ZrNbN2 (Pmmn, no. 59) by PBEsol → unit-cell volume 88.95 Å³, number of formula units Z 2, volume per atom 11.12 Å³
NbRuN2Br2 (P-6m2, no. 187) by PET-OMat-S (machine-learned potential) (remark: doubtful: it relaxed to a cell whose proportions differ from the given one's by over 8%) → unit-cell volume 112.3 Å³, number of atoms in the cell 6, volume per atom 18.72 Å³
SrNiGeN (P4/nmm, no. 129) by PBEsol → unit-cell volume 128.3 Å³, number of atoms in the cell 8
Sb2SiSe7 (P-1) by r²SCAN+rVV10 → unit-cell volume (Z = 2) 628.6 Å³
Ag3TeS3Br (R3m, no. 160) by r²SCAN+rVV10 → unit-cell volume (hexagonal axes, 24 atoms) 602.4 Å³, volume per atom 25.10 Å³
CsKLiGaF6 (F-43m, no. 216) by r²SCAN → unit-cell volume (40 atoms) 566.4 Å³
NaCdP (P6_3/mmc, no. 194) by PET-OMAD-S (machine-learned potential) → unit-cell volume 132.5 Å³, number of atoms in the cell 6
TiFeCo2 (Fm-3m, no. 225) by r²SCAN → unit-cell volume 197.4 Å³, number of formula units Z 4